| Crystal | Space group | System | Functional | Remark | Result |
|---|---|---|---|---|---|
| HfSiO4 | No. 141 | complex formed by the O vacancy and the Si vacancy | DFT-r2SCAN | the host may rearrange around v_O–v_Si(+1); v_O–v_Si can rearrange into a lower defect | transition level above valence band (+1/-2) 1.62 eV |
| BaMg2Bi2 | No. 164 | Li replacing Mg | r2SCAN+rVV10 with HSE06 band edges | - | transition level above valence band (0/-1) 0.02 eV; transition level below conduction band (0/-1) 1.10 eV |
| Ti3Sn7O20 | Cmmm | interstitial Ti | DFT-HSE06 | - | transition level above valence band (+4/+3) 2.27 eV; transition level below conduction band (+4/+3) 1.43 eV; transition level above valence band (+3/+2) 2.84 eV; transition level below conduction band (+3/+2) 0.86 eV |
| Pb2(BO3)Br | No. 150 | F replacing O | DFT-HSE06 | further charges may be stable | transition level above valence band (+1/0) 3.51 eV; transition level below conduction band (+1/0) 0.78 eV; transition level above valence band (0/-1) 3.55 eV; transition level below conduction band (0/-1) 0.74 eV |
| alpha-quartz SiO2 | - | Ag interstitial | DFT-HSE06 | further charges may be stable | transition level above valence band (+2/+1) 0.19 eV; transition level below conduction band (+2/+1) 7.62 eV; transition level above valence band (+1/-1) 6.09 eV; transition level below conduction band (+1/-1) 1.72 eV |
| ScInSe2 | No. 160 | antisite In on the Se sublattice, 3a site at (0, 0, 0.6) | r2SCAN+rVV10 with HSE06 band edges | further charges may be stable | transition level above valence band (-1/-3) 0.10 eV; transition level below conduction band (-1/-3) 0.29 eV |
| SrSn2Cl6·5H2O | No. 15 | Sb replacing Sn | r2SCAN+rVV10 with HSE06 band edges | further charges may be stable | transition level above valence band (+1/-1) 2.59 eV; transition level below conduction band (+1/-1) 2.23 eV; transition level above valence band (-1/-2) 3.31 eV; transition level below conduction band (-1/-2) 1.51 eV; transition level above valence band (-2/-3) 3.44 eV; transition level below conduction band (-2/-3) 1.39 eV |
| Al4SnSe7 | No. 7 | H interstitial | DFT-HSE06 | - | transition level above valence band (+1/-1) 1.73 eV; transition level below conduction band (+1/-1) 1.48 eV |
| hexagonal GaN | - | complex formed by Al replacing Ga and C replacing Ga | DFT-r2SCAN | at or just beyond a band edge in HSE06 | transition level above valence band (+1/0) 2.48 eV |
| Sr2PO3N | No. 62 | N interstitial | r2SCAN with HSE06 band edges | - | transition level above valence band (0/-1) 2.84 eV; transition level below conduction band (0/-1) 2.41 eV |
| MgSn(BO3)2 | No. 148 | O interstitial | DFT-HSE06 | - | transition level above valence band (+1/0) 0.67 eV; transition level below conduction band (+1/0) 5.17 eV; transition level above valence band (0/-2) 3.65 eV; transition level below conduction band (0/-2) 2.19 eV |
| Cu2CdGeTe2S2 | No. 5 | F replacing S | DFT-HSE06 | - | transition level above valence band (+1/-1) 0.73 eV; transition level below conduction band (+1/-1) 0.32 eV |
| In2GeS4 | No. 62 | Ga replacing Ge | DD-RSH-CAM | - | transition level above valence band (+1/0) 0.87 eV; transition level below conduction band (+1/0) 0.56 eV; transition level above valence band (0/-1) 0.98 eV; transition level below conduction band (0/-1) 0.45 eV |
| cubic Sc2O3 | No. 206 | complex formed by Al replacing Sc and the H interstitial | PBE0 | Al_Sc–H_i(-1) is lower with its parts further apart | transition level above valence band (+1/-1) 4.34 eV |
| CuGaTeS | No. 9 | Tm replacing Cu | r2SCAN with HSE06 band edges | further charges may be stable; 4f levels left out | transition level above valence band (+2/0) 0.86 eV; transition level below conduction band (+2/0) 0.76 eV |
| TlBiTe2 | R-3m | N on Te's site | r2SCAN+rVV10 with HSE06 band edges | - | transition level above valence band (0/-1) 0.00 eV; transition level below conduction band (0/-1) 0.67 eV |
| K2Zr(BO3)2 | No. 166 | Zr interstitial | DFT-HSE06 | further charges may be stable | transition level above valence band (+4/+3) 1.65 eV; transition level below conduction band (+4/+3) 3.65 eV; transition level above valence band (+3/+2) 2.68 eV; transition level below conduction band (+3/+2) 2.62 eV; transition level above valence band (+2/+1) 3.49 eV; transition level below conduction band (+2/+1) 1.80 eV |
| hexagonal Li3P | P63/mmc | Er on Li's site, site 2b at 0 0 0.25 | r2SCAN with HSE06 band edges | further charges may be stable; 4f levels left out | transition level above valence band (+2/+1) 1.16 eV; transition level below conduction band (+2/+1) 0.14 eV; transition level above valence band (+1/0) 1.27 eV; transition level below conduction band (+1/0) 0.04 eV |
| CuC3NH4I | P-1 | H vacancy, site 2i at 0.27 0.42 0.03 | DD-RSH-CAM | - | transition level above valence band (0/-1) 2.61 eV; transition level below conduction band (0/-1) 0.75 eV |
| 1T-SnS2 | - | S vacancy | DFT-HSE06 | further charges may be stable | transition level above valence band (+2/0) 1.56 eV; transition level below conduction band (+2/0) 0.84 eV |
| Sr3Ga3SbSi2O14 | P321 | W on Sb's site | r2SCAN with HSE06 band edges | - | transition level above valence band (0/-1) 5.04 eV |
| Au3NbTe4 | P-43m | W on Nb's site | DD-RSH-CAM | - | transition level above valence band (+1/0) 0.86 eV; transition level below conduction band (+1/0) 0.80 eV; transition level above valence band (0/-1) 1.34 eV; transition level below conduction band (0/-1) 0.32 eV |
| ZnInGaO4 | No. 160 | Br replacing O, 3a site at (0, 0, 0.36) | DD-RSH-CAM | further charges may be stable | transition level above valence band (+1/0) 4.44 eV; transition level below conduction band (+1/0) 0.03 eV |
| RbCdCl3 | No. 62 | Cl interstitial | r2SCAN+rVV10 with HSE06 band edges | - | transition level above valence band (+1/0) 1.85 eV; transition level below conduction band (+1/0) 3.26 eV; transition level above valence band (0/-1) 2.17 eV; transition level below conduction band (0/-1) 2.95 eV |